Simulation summary

ZrBi (space group Fm-3m)
functional: r2SCAN+rVV10
volume of the conventional unit cell (Z = 4): 211.7 Å³